Simulation summary

We ran PET-OMat-S (machine-learned potential) on Al9CuTi2 (No. 164) and found that its minimum optical phonon frequency ω_min at the Γ point (imaginary modes negative) is -68.87 cm-1. We ran rVV10 on trigonal Se (P3121) (+0.75% uniaxial strain along [1-100]) (remark: doubtful: it relaxed to a cell whose proportions differ from the given one's by over 8%) and found that its minimum optical phonon frequency ω_min at the Γ point (imaginary modes negative) is 112.8 cm-1. We ran PBEsol on Ti6O (No. 162) (uniaxial ε_[0001] = +3.6%, ε⊥ = 0) and found that its minimum optical phonon frequency ω_min at the Γ point (imaginary modes negative) is 136.3 cm-1. We ran HSE06 on Mg4PtCu (I422) and found that its minimum optical phonon frequency ω_min at the Γ point (imaginary modes negative) is 119.2 cm-1. We ran PET-OMat-S (machine-learned potential) on Al3Ta2Hf2 (No. 191) and found that its minimum optical phonon frequency ω_min at the Γ point (imaginary modes negative) is 85.60 cm-1. We ran optB88-vdW on LaCuAl3 (I4mm) and found that its minimum optical phonon frequency ω_min at the Γ point (imaginary modes negative) is 97.42 cm-1. When AlBP2 (No. 156) is calculated with r2SCAN, the minimum optical phonon frequency ω_min at the Γ point (imaginary modes negative) is 138.5 cm-1, the isotropic average of the lattice thermal conductivity tensor at room temperature is 58.73 W/(m K), the κL perpendicular to c at room temperature is 59.62 W/(m K), the c-axis phonon thermal conductivity κph at room temperature is 56.95 W/(m K) and the isotropic average of the lattice thermal conductivity tensor at room temperature in the absence of isotopic disorder is 59.55 W/(m K). When Mg2GeSiN4 (I-4) is calculated with PBEsol, the minimum optical phonon frequency ω_min at the Γ point (imaginary modes negative) is 264.5 cm-1, the mean electronic dielectric constant ε∞ is 4.802, the directionally averaged long-wavelength refractive index is 2.191 and the birefringence n∥ − n⊥ relative to the optic axis is 0.081. We ran PET-OMat-S (machine-learned potential) on Al2Cu3La (No. 191) and found that its minimum optical phonon frequency ω_min at the Γ point (imaginary modes negative) is 32.14 cm-1. We ran PBEsol on WNbTiN3 (No. 174) and found that its minimum optical phonon frequency ω_min at the Γ point (imaginary modes negative) is 245.6 cm-1. When CuSrS2 (No. 123) is calculated with SevenNet-0 (machine-learned potential), the minimum optical phonon frequency ω_min at the Γ point (imaginary modes negative) is 67.41 cm-1. When RbKCd2As2 (P-3m1) is calculated with PBEsol, the minimum optical phonon frequency ω_min at the Γ point (imaginary modes negative) is 41.18 cm-1. When α-WO3 (No. 130) (under uniaxial strain of -1.5% in the [110] direction) is calculated with PBEsol, the minimum optical phonon frequency ω_min at the Γ point (imaginary modes negative) is -120.8 cm-1. When TaYAs (No. 139) (under biaxial strain of +0.75% in the (001) plane) is calculated with r2SCAN, the minimum optical phonon frequency ω_min at the Γ point (imaginary modes negative) is 117.8 cm-1. When BAlPSb (No. 160) is calculated with PBEsol, the minimum optical phonon frequency ω_min at the Γ point (imaginary modes negative) is 95.21 cm-1, the isotropic average of the lattice thermal conductivity tensor at room temperature is 72.64 W/(m K), the κL perpendicular to c at room temperature is 81.14 W/(m K), the c-axis phonon thermal conductivity κph at room temperature is 55.62 W/(m K) and the isotropic average of the lattice thermal conductivity tensor at room temperature in the absence of isotopic disorder is 75.48 W/(m K). When ZnCa3O (No. 221) is calculated with SevenNet-0 (machine-learned potential), the minimum optical phonon frequency ω_min at the Γ point (imaginary modes negative) is 60.98 cm-1. When LuScV2O8 (I-4m2) is calculated with PBEsol, the minimum optical phonon frequency ω_min at the Γ point (imaginary modes negative) is 92.11 cm-1, the mean electronic dielectric constant ε∞ is 4.800, the directionally averaged long-wavelength refractive index is 2.191 and the birefringence n∥ − n⊥ relative to the optic axis is 0.210. We ran MACE-MPA-0 (machine-learned potential) on SnPb2MgSe4 (No. 12) (under 3 GPa pressure) and found that its minimum optical phonon frequency ω_min at the Γ point (imaginary modes negative) is 45.63 cm-1. When PtTa (No. 123) is calculated with PBEsol, the minimum optical phonon frequency ω_min at the Γ point (imaginary modes negative) is 118.9 cm-1, the phonon resistivity ρph perpendicular to c at room temperature is 9.842 μΩ·cm, the phonon-limited resistivity along the c axis at room temperature is 9.990 μΩ·cm, the electron-phonon interaction constant lambda is 0.337 and the electron mean free path λ (300 K) is 9.532 nm. When NbBiO4 (No. 13) is calculated with SevenNet-0+D3(BJ) (machine-learned potential), the minimum optical phonon frequency ω_min at the Γ point (imaginary modes negative) is 60.19 cm-1. When LuAcSe3 (No. 63) is calculated with HSE06, the minimum optical phonon frequency ω_min at the Γ point (imaginary modes negative) is 47.37 cm-1. We ran HSE06 on cubic ReO3 (under 6 GPa pressure) and found that its minimum optical phonon frequency ω_min at the Γ point (imaginary modes negative) is 389.1 cm-1. When CdRb2F2Cl2 (No. 139) is calculated with PET-MAD-S 1.6+D3(BJ) (machine-learned potential), the minimum optical phonon frequency ω_min at the Γ point (imaginary modes negative) is 57.49 cm-1. We ran MACE-MPA-0 (machine-learned potential) on K2RbTeH (No. 123) and found that its minimum optical phonon frequency ω_min at the Γ point (imaginary modes negative) is 51.46 cm-1. We ran PBEsol on PdHf (No. 129) and found that its minimum optical phonon frequency ω_min at the Γ point (imaginary modes negative) is 106.5 cm-1. We ran HSE06 on AlAg8 (No. 139) and found that its minimum optical phonon frequency ω_min at the Γ point (imaginary modes negative) is 77.27 cm-1. When SnScY (No. 129) is calculated with HSEsol, the minimum optical phonon frequency ω_min at the Γ point (imaginary modes negative) is 80.84 cm-1. We ran PBEsol on chalcopyrite InCuTe2 (under biaxial strain of -1% in the (110) plane) and found that its minimum optical phonon frequency ω_min at the Γ point (imaginary modes negative) is 46.61 cm-1. We ran SevenNet-l3i5 (machine-learned potential) on HfVCN (No. 109) and found that its minimum optical phonon frequency ω_min at the Γ point (imaginary modes negative) is -122.6 cm-1. When Mg2GeO4 (No. 227) (under uniaxial strain of +3.6% in the [001] direction) is calculated with PBEsol, the minimum optical phonon frequency ω_min at the Γ point (imaginary modes negative) is 188.3 cm-1, the isotropic average of the lattice thermal conductivity tensor at room temperature is 24.28 W/(m K), the κL perpendicular to c at room temperature is 25.57 W/(m K), the c-axis phonon thermal conductivity κph at room temperature is 21.69 W/(m K) and the isotropic average of the lattice thermal conductivity tensor at room temperature in the absence of isotopic disorder is 25.08 W/(m K). We ran PBEsol on Sn2PbCaTe4 (No. 10) and found that its minimum optical phonon frequency ω_min at the Γ point (imaginary modes negative) is 30.08 cm-1, its isotropic average of the lattice thermal conductivity tensor at room temperature is 1.973 W/(m K) and its isotropic average of the lattice thermal conductivity tensor at room temperature in the absence of isotopic disorder is 1.987 W/(m K). When HgPtF6 (No. 148) is calculated with LDA, the minimum optical phonon frequency ω_min at the Γ point (imaginary modes negative) is 100.9 cm-1, the mean electronic dielectric constant ε∞ is 3.911, the directionally averaged long-wavelength refractive index is 1.978 and the birefringence n∥ − n⊥ relative to the optic axis is 0.092.